crystal; space group; case; functional; result
PbAgCsF₆; P312, no. 149; -; r²SCAN; "lowest optical phonon at the zone centre (negative if imaginary) 26.00 cm⁻¹; mean electronic relative permittivity 2.162; long-wavelength refractive index (mean over directions) 1.470"
GeSi₄C₄Sn; I-4, no. 82; uniaxial strain ε = -0.75% along [001]; r²SCAN; "lowest optical phonon at the zone centre (negative if imaginary) 179.3 cm⁻¹; mean lattice thermal conductivity at 300 K 79.00 W/(m K); lattice thermal conductivity across the c axis at 300 K 79.61 W/(m K); lattice thermal conductivity along the c axis at 300 K 77.77 W/(m K); mean lattice thermal conductivity at 300 K with a single isotope of each element 88.78 W/(m K)"
LaSrAsS; R3m, no. 160; -; vdW-DF-cx; lowest optical phonon at the zone centre (negative if imaginary) 103.1 cm⁻¹
1T-SnSe₂; -; -; LDA; lowest optical phonon at the zone centre (negative if imaginary) 128.8 cm⁻¹
NiCo₃; Pm-3m, no. 221; -; PET-OMat-S (machine-learned potential); lowest optical phonon at the zone centre (negative if imaginary) 175.3 cm⁻¹
GaBiSe₃; R3m, no. 160; -; rVV10; lowest optical phonon at the zone centre (negative if imaginary) 16.96 cm⁻¹
Ga₃CuPd₂Mg₃; P-62m, no. 189; -; PBEsol; "lowest optical phonon at the zone centre (negative if imaginary) 99.42 cm⁻¹; resistivity from phonons at 300 K (in the basal plane) 14.78 μΩ cm; resistivity from phonons at 300 K (along c) 15.80 μΩ cm; electron-phonon coupling constant λ 0.450; electrons' mean free path at 300 K 9.217 nm"
skippenite (Bi₂Se₂Te); -; +1.2% [1-100]/[11-20] shear strain; GFN1-xTB (tight binding); lowest optical phonon at the zone centre (negative if imaginary) 50.84 cm⁻¹